Computed values

Formula, Symmetry, Case, Functional, Result
Ca2Pd6Sb, R-3m, (10-11) surface, DFT (r2SCAN), vacuum work function 3.96 eV
monoclinic Bi2 K2 Pa1 S6, C2/m, -, r2SCAN+rVV10, electron density-of-states effective mass 2.5 m0; NC (300 K) 9.7e+19 cm⁻³; energy offset of the next same-spin conduction band 0.09 eV; energy offset to the CBM of the other spin channel 0.03 eV; DOS effective mass m*_DOS (holes) 18 m0; 300 K effective density of valence-band states NV 1.8e+21 cm⁻³
Hf3V2Al6, Pmmn, -, DFT (r2SCAN), maximum sphere-projected spin moment 1.46 μB; mean spin splitting ⟨ΔEs⟩ of the filled bands (topmost 1 eV) 0.039 eV; average spin splitting within 1 eV above the conduction band minimum 0.064 eV; maximal spin polarization P of the charge current 9 %; total energy of the lowest non-AM ordering minus that of the lowest AM ordering 11 meV per magnetic atom
tetragonal tritin tetroxide, P42/mbc, hydrogen interstitial, r2SCAN with HSE06 band edges, "ZPL energy for hole capture by the -1 charge state 1.31 eV; lattice reorganization energy λ (h⁺ capture, initial q = -1) 0.61 eV; ⟨ħω⟩ (h⁺ capture, initial q = -1) 41 meV; lower-bound Huang-Rhys factor for capture of a hole by the defect with charge -1 14.9; classical barrier for nonradiative hole capture in charge state -1 0.20 eV; free-to-bound emission peak (radiative hole capture, initial q = -1) 0.70 eV"